With r²SCAN, we obtain for cubic Al4LaCa [F-43m] a volume of 22 Å³/atom.

Calculations on lutetium replacing yttrium in monoclinic YBa2B2O6Cl [P2_1/m] (site fraction 1/4) with HSE (remark: doubtful: it includes the strain energy of another functional's geometry) yield a substitution energy of 0.3 eV.

With r2SCAN+U, we obtain for TaVO4 [P2/c] a formation energy of -3.0 eV/atom.

Calculations on orthorhombic CoCrH [Pmma] with r²SCAN yield a quadrupole coupling size (Co) of 23.5 MHz, a highest NQR line (Co) of 5.03 MHz, a field gradient Vzz (H) of -0.20 ×10²¹ V/m², a field gradient's asymmetry (H) of 0.93, a quadrupole coupling size (H) of 0.014 MHz and a highest NQR line (H) of 0.014 MHz.

With r²SCAN, we obtain for Ba2Pd6InGe [C2/m] a mean interband ε2 from 800 to 2500 nm of 24.

With r2SCAN+rVV10, we obtain for orthorhombic Zn2MgTeSe2 [Cmc2_1] a volume of 26 Å³/atom.

With r²SCAN, we obtain for tetragonal AgPd5P [P4/mmm] a thermal pressure at 300 K (a) of 6.5 MPa/K, a thermal pressure at 300 K (b) of 6.5 MPa/K and a thermal pressure at 300 K (c) of 6.2 MPa/K.

With r2SCAN, with independent particles, we obtain for rhombohedral Cu2Bi3Sb3O14 [R-3m] a film's extinction coefficient k at 365 nm of 0.32 and a film's refractive index n at 365 nm of 2.71.